Computed values

Calculations on BaSrNiSbO6 (space group F-43m, No. 216) (+2% equibiaxial strain in (001)) with PBEsol+DMFT yield an electronic specific heat coefficient of 12.70 mJ/(mol K²).

With PBEsol+DMFT, we obtain for a (001)-oriented surface of YCoAl2 (space group Cmcm, No. 63) (film thickness 3.5 Å) an electronic specific heat coefficient of 12.768 mJ/(mol K²).

With PBEsol+DMFT, we obtain for SrCoAl2 (space group Cmcm) an electronic specific heat coefficient of 7.800 mJ/(mol K²).

With PBEsol+DMFT, we obtain for Mo4ZrN4 (space group I4/m) an electronic specific heat coefficient of 11.430 mJ/(mol K²).

With PBEsol+DMFT, we obtain for Zr2NiSi2 (space group Immm, No. 71) an electronic specific heat coefficient of 8.980 mJ/(mol K²).

Calculations on Fe2AlSi (space group P4/mmm, No. 123) with PBEsol+DMFT yield an electronic specific heat coefficient of 11.424 mJ/(mol K²).

With PBEsol+DMFT, we obtain for TaNb2Si6 (space group C222) an electronic specific heat coefficient of 8.289 mJ/(mol K²).

With PBEsol+DMFT, we obtain for ruthenium sesquioxide (Ru2O3) (space group Immm, No. 71) an electronic specific heat coefficient of 19.505 mJ/(mol K²).

With PBEsol+DMFT, we obtain for a (111)-oriented surface of Ni6In2N (space group Fm-3m, No. 225) (film thickness 4.3 Å) an electronic specific heat coefficient of 79.983 mJ/(mol K²).

Calculations on ScTiP2 (space group R-3m, No. 166) with PBEsol+DMFT yield an electronic specific heat coefficient of 6.304 mJ/(mol K²).

Calculations on MoCo8 (space group I4/mmm) with PBEsol+DMFT yield an electronic specific heat coefficient of 71.838 mJ/(mol K²).

Calculations on FeIr2Rh (space group I-4m2, No. 119) (pressurized to 6 GPa) with PBEsol+DMFT yield an electronic specific heat coefficient of 33.680 mJ/(mol K²).

Calculations on HfFe4Pd (space group F-43m, No. 216) (under +2.25% shear between [110] and [001]) with PBEsol+DMFT yield an electronic specific heat coefficient of 175.38 mJ/(mol K²).

Calculations on TiMo2S4Se2 (space group P-3m1, No. 164) with PBEsol+DMFT yield an electronic specific heat coefficient of 7.398 mJ/(mol K²).

With PBEsol+DMFT, we obtain for TiMoN2 (space group I41/amd) an electronic specific heat coefficient of 6.688 mJ/(mol K²).

Calculations on LaCoSb2 (space group P4/nmm, No. 129) with PBEsol+DMFT yield an electronic specific heat coefficient of 22.624 mJ/(mol K²).

With PBEsol+DMFT, we obtain for LaRhAl4Si2 (space group P4/mmm, No. 123) an electronic specific heat coefficient of 4.856 mJ/(mol K²).

Calculations on LaNiBN (space group P4/nmm, No. 129) with PBEsol+DMFT yield an electronic specific heat coefficient of 4.456 mJ/(mol K²).

With PBEsol+DMFT, we obtain for HfNi2Si2 (space group I4/mmm) an electronic specific heat coefficient of 5.680 mJ/(mol K²).

With PBEsol+DMFT, we obtain for Zr3PtNiCuAl3 (space group P-6, No. 174) an electronic specific heat coefficient of 8.856 mJ/(mol K²).

Calculations on V2ReS6 (space group Cm, No. 8) (uniaxial [010] strain of +0.75%) with PBEsol+DMFT yield an electronic specific heat coefficient of 10.098 mJ/(mol K²).

With PBEsol+DMFT, we obtain for TaNb2Au3 (space group P4/mmm, No. 123) an electronic specific heat coefficient of 12.714 mJ/(mol K²).

With PBEsol+DMFT, we obtain for RhPtPd2Ga2 (space group Pmc21, No. 26) an electronic specific heat coefficient of 5.580 mJ/(mol K²).

Measurements on Pt0.5Ni0.5 (alloy, disordered fcc, Fm-3m) find a Sommerfeld coefficient of 12.81 mJ/(mol K²) (polycrystal, disordered, low-temperature specific heat). With PBEsol+DMFT, we obtain for NiPt (space group P2/m, No. 10) an electronic specific heat coefficient of 15.870 mJ/(mol K²).

With PBEsol+DMFT, we obtain for Co4Zn4Sn2SiGe (space group Imm2) an electronic specific heat coefficient of 20.71 mJ/(mol K²).

With PBEsol+DMFT, we obtain for MgCoPtIn (space group P4/mmm, No. 123) an electronic specific heat coefficient of 6.448 mJ/(mol K²).

With PBEsol+DMFT, we obtain for CoPtNiSi3 (space group Pmm2, No. 25) (uniaxial strain ∥ [100]: -3.6%, transverse dimensions constant) an electronic specific heat coefficient of 8.256 mJ/(mol K²).

Calculations on TiV2Mn3 (space group P4/mmm, No. 123) (using the TiNb2Mn3 cell parameters) with PBEsol+DMFT yield an electronic specific heat coefficient of 18.744 mJ/(mol K²).

Calculations on CoPd2Zn (space group P4mm, No. 99) (+1.5% equibiaxial strain in (001), other strain components zero) with PBEsol+DMFT yield an electronic specific heat coefficient of 45.72 mJ/(mol K²).

Calculations on Ni6AlTe2 (space group I4mm, No. 107) with PBEsol+DMFT yield an electronic specific heat coefficient of 14.751 mJ/(mol K²).

Calculations on TiTaIn2 (space group P4/mmm, No. 123) with PBEsol+DMFT yield an electronic specific heat coefficient of 7.768 mJ/(mol K²).

With PBEsol+DMFT, we obtain for MgNb2O5 (space group Cmcm, No. 63) an electronic specific heat coefficient of 5.496 mJ/(mol K²).